When Hf2ZrVN4 (Pmmm) is calculated with r²SCAN+D3(BJ) (remark: another spin order may be lower), the net magnetic moment is 2.13 μB/formula unit. We ran PBE+D3 on PtMn (No. 123) (remark: in its own antiferromagnetic order) and found that its net magnetic moment is 0.00 μB/formula unit.